ReN2 [P21/c] was studied in r2SCAN, where its absorption cross section per unit volume of a small sphere in water from 400 to 700 nm equals 5.9 μm²/μm³ and its absorption cross section per unit volume of a small sphere in water from 700 to 1350 nm equals 1.5 μm²/μm³.
Y3Rh8Pt [R-3m] was studied in r2SCAN, where its absorption cross section per unit volume of a small sphere in water from 400 to 700 nm equals 12 μm²/μm³ and its absorption cross section per unit volume of a small sphere in water from 700 to 1350 nm equals 3.2 μm²/μm³.